Simulation summary

a-AsTe (atomic ratio As:Te = 38:62) by r²SCAN+rVV10 (remark: a learned potential made the glass) -> harmonic heat capacity (100 K) 0.184 J/(g K), harmonic heat capacity (150 K) 0.207 J/(g K), harmonic heat capacity (200 K) 0.217 J/(g K), harmonic heat capacity (250 K) 0.222 J/(g K), harmonic heat capacity (300 K) 0.225 J/(g K), harmonic heat capacity (400 K) 0.228 J/(g K)